DFT results

Compound; Symmetry; Functional; Conventional cell volume [Å³]; Number of formula units Z
F₄Si; #217; PET-OMat-S+D3(BJ) (machine-learned potential); 158.6; 2